Calculated properties

PbS4Sn3 (Pm-3m) was studied in LDA (remark: doubtful: the cell and its end members may not have kept one structure), where its excess enthalpy over a mechanical mixture of Fm-3m PbS and Fm-3m SnS equals 3.405 meV per atom.